YNbO<sub>4</sub> (#13) by RPBE → unit cell volume (Z = 2) 153.9 Å³
Pb<sub>5</sub>C<sub>4</sub>Ge (#160) by GGA-PBEsol → unit cell volume (hexagonal axes, 30 atoms) 621.6 Å³
FeCo2B (Pnma) by PET-OMat-S (machine-learned potential) → unit cell volume 152.6 Å³, number of formula units Z 4
TbLu<sub>3</sub>Fe<sub>4</sub>Si<sub>8</sub> (#6) by r²SCAN → unit cell volume (16 atoms) 250.9 Å³
LuSe<sub>2</sub> (#59) by PET-OMat-S (machine-learned potential) → unit cell volume (Z = 2) 131.5 Å³, volume per atom 21.91 Å³
Cu<sub>2</sub>Al<sub>2</sub>SSe<sub>3</sub> (#1) by PET-OMat-S+D3(BJ) (machine-learned potential) → cell volume 326.5 Å³, number of atoms in the cell 16
AcMoO3 (Imma) by r2SCAN+U → unit cell volume 280.4 Å³, number of formula units Z 4
FrCuO<sub>2</sub> (#63) by HSE → volume of the unit cell (16 atoms) 370.1 Å³, volume per atom 23.13 Å³
IrSI (F-43m) by r²SCAN → cell volume V (Z = 16) 1247 Å³, volume per atom 25.97 Å³
Ca<sub>4</sub>AuCu (#97) by HSE → volume of the unit cell 361.1 Å³, number of formula units Z 2, volume per atom 30.09 Å³
Ba<sub>3</sub>MnN<sub>4</sub> (#61) by r²SCAN → cell volume 1257 Å³, number of atoms in the cell 64, volume per atom 19.64 Å³
Hf<sub>2</sub>Mo<sub>3</sub>N<sub>5</sub> (#139) by LDA → cell volume V (Z = 2) 208.1 Å³
TiCl<sub>2</sub> (#164) by HSE → volume of the unit cell 79.41 Å³, number of formula units Z 1, volume per atom 26.47 Å³
Mg<sub>3</sub>La<sub>4</sub>Sn (#166) by GGA-PBEsol → cell volume V (hexagonal axes, 24 atoms) 709.9 Å³, volume per atom 29.58 Å³
Mg4NiRh (P2/m) by HISS → unit cell volume 101.2 Å³, number of formula units Z 1, volume per atom 16.86 Å³
BiCuO<sub>2</sub> (#13) by r2SCAN+U+rVV10 → unit cell volume (Z = 2) 142.3 Å³
PdCu<sub>2</sub>In<sub>2</sub> (#166) by HSE → volume of the unit cell (hexagonal axes) 246.1 Å³, number of formula units Z 3
cubic CsPbBr3 (Pm-3m) by GGA-PBE → unit cell volume 214.5 Å³, number of atoms in the cell 5
EuSc(BO3)2 (R-3) by r²SCAN → unit cell volume (hexagonal axes) 337.8 Å³, number of formula units Z 3
LiVCl3 (Cmcm) by GGA-PBE → conventional cell volume (Z = 4) 540.2 Å³, volume per atom 27.01 Å³
KU<sub>2</sub>O<sub>6</sub> (#129) by r2SCAN+U → volume of the conventional unit cell (18 atoms) 303.5 Å³
BaPbSnBr<sub>6</sub> (#102) by r2SCAN+rVV10 → unit cell volume 709.4 Å³, number of formula units Z 2
NbAs (#109) by GGA-PBEsol → unit cell volume 137.2 Å³, number of atoms in the cell 8
C4H5DyN2O7S (P2_1/c, no. 14) by r2SCAN+rVV10 → volume of the conventional unit cell (Z = 4) 808.8 Å³
KMg<sub>4</sub>PAs<sub>2</sub> (#123) by GGA-PBEsol → conventional cell volume (8 atoms) 194.5 Å³
Cd<sub>3</sub>TeS<sub>2</sub> (#5) by Stillinger-Weber (force field) (remark: doubtful) → conventional cell volume 637.7 Å³, number of atoms in the cell 24
PbAl<sub>2</sub>TiO<sub>6</sub> (#155) by r²SCAN → unit cell volume (hexagonal axes, 30 atoms) 309.0 Å³, volume per atom 10.30 Å³
Cs<sub>2</sub>O (#136) by PET-OMAD-S (machine-learned potential) → unit cell volume 204.3 Å³, number of atoms in the cell 6
Na<sub>6</sub>Si<sub>2</sub>O<sub>7</sub> (#13) by GGA-PBEsol → volume of the unit cell 397.9 Å³, number of atoms in the cell 30
CaMgAsCl (R-3m) by LDA+U → unit cell volume (hexagonal axes) 546.9 Å³, number of atoms in the cell 24
LaPt<sub>4</sub>NiGa<sub>2</sub> (#166) by PET-OMat-S (machine-learned potential) → unit cell volume (hexagonal axes) 423.2 Å³, number of atoms in the cell 24
Sc<sub>2</sub>ReTc<sub>3</sub> (#194) by r²SCAN → volume of the unit cell 202.2 Å³, number of atoms in the cell 12